Computed values

We ran optB86b-vdW on PtSe2 (space group P-3m1) and found that its unit-cell volume is 61.80 Å³ and its number of formula units Z is 1.

We ran r²SCAN on Ti2CrB6 (space group P6/mmm) and found that its unit cell volume (9 atoms) is 74.52 Å³.

We ran SevenNet-l3i5 (machine-learned potential) on NbC (space group P-6m2) and found that its conventional cell volume is 23.50 Å³ and its number of atoms in the cell is 2.

We ran PET-OMat-S (machine-learned potential) on HfTaNi2Ge4 (space group P4mm) and found that its unit cell volume is 123.8 Å³ and its number of formula units Z is 1.

We ran r²SCAN+rVV10 on RbAg2Cl3 (space group Immm) and found that its unit cell volume (Z = 2) is 308.9 Å³ and its volume per atom is 25.74 Å³.

When CaLa2Se3 (space group P-3m1) is calculated with HSE06, the unit cell volume is 165.5 Å³ and the number of atoms in the cell is 6.

We ran MACE-MPA-0 (machine-learned potential) on Fe2Pt2Al (space group C2/m) and found that its cell volume is 139.6 Å³ and its number of atoms in the cell is 10.

We ran GFN1-xTB (tight binding) on laitakarite (Bi4Se3) and found that its volume of the conventional unit cell (hexagonal axes, Z = 3) is 576.3 Å³.

When InGaAlBP4 (space group I-4) is calculated with r²SCAN+D3(BJ), the cell volume is 300.4 Å³ and the number of formula units Z is 2.

We ran PET-MAD-S 1.6+D3(BJ) (machine-learned potential) on Cd4HgS4Se (space group Cm) and found that its unit-cell volume is 515.4 Å³ and its number of formula units Z is 2.

When CdInAlGeP4 (space group I-4) is calculated with HSE06, the unit-cell volume is 362.4 Å³ and the number of atoms in the cell is 16.

We ran PET-OMat-S (machine-learned potential) on PdIn3 (space group Pm-3m) and found that its cell volume V (4 atoms) is 87.94 Å³.